r²SCAN+rVV10 with HSE06 band edges gives the Cl_O defect in C9H7NO4Zn (space group No. 15) (Wyckoff position 8f (0.06, 0.1, 0.57)) (remark: further charges may be stable) a unpaired electrons (charge +1) of 0.00 and a unpaired electrons (charge 0) of 1. r²SCAN with HSE06 band edges predicts that the K_Ba defect in Ba2InO3F (space group No. 129) (crystallographic site 2c, frac. coords. [0.25, 0.25, 0.38]) (remark: further charges may be stable) has a unpaired electrons (charge 0) of 1 and a unpaired electrons (charge -1) of 0.00. r²SCAN+rVV10 with HSE06 band edges gives Cu on Al's site in CuHg2AlSe4 (space group I-4) (remark: further charges may be stable) a unpaired electrons (charge 0) of 2 and a unpaired electrons (charge -1) of 1. r²SCAN+rVV10 with HSE06 band edges predicts that vanadium substituting for Cd in cadmium beryllium selenide (Cd3BeSe4) (space group No. 215) has a unpaired electrons (charge +2) of 1, a unpaired electrons (charge +1) of 2 and a unpaired electrons (charge 0) of 3. r²SCAN with HSE06 band edges gives the In_i defect in indium vanadate-V (remark: further charges may be stable) a unpaired electrons (charge +3) of 0.00 and a unpaired electrons (charge +2) of 1. r²SCAN with HSE06 band edges gives the F_S defect in germanium disulfide (space group No. 122) a unpaired electrons (charge +1) of 0.00, a unpaired electrons (charge 0) of 1 and a unpaired electrons (charge -1) of 0.00. r²SCAN with HSE06 band edges predicts that C on N's site in chalcopyrite BeSiN2 (space group I-42d) has a unpaired electrons (charge +3) of 0.00, a unpaired electrons (charge +2) of 1, a unpaired electrons (charge +1) of 0.00, a unpaired electrons (charge 0) of 1 and a unpaired electrons (charge -1) of 0.00. r²SCAN+rVV10 with HSE06 band edges gives Bi vacancy in Ca6Bi2AsP (space group P21/c) a unpaired electrons (charge +3) of 0.00, a unpaired electrons (charge +2) of 1, a unpaired electrons (charge +1) of 0.00 and a unpaired electrons (charge 0) of 1.